Formula & Symmetry & Theory & Result \\
\hline
elpasolite Cs2NaLaCl6 & Fm-3m & GGA-PBE & volume of the conventional unit cell (40 atoms) 1388 Å³ \\
W2TeO9 & Cmmm & GGA-PBE & cell volume (24 atoms) 363.2 Å³ \\
hexagonal InAlN$_2$ & P-6m2 & GGA-PBE & volume of the conventional unit cell 51.89 Å³; number of formula units Z 1; volume per atom 12.97 Å³ \\
rhombohedral GeSiO$_3$ & R-3 & rev-vdW-DF2 & volume of the conventional unit cell (hexagonal axes, 30 atoms) 371.0 Å³ \\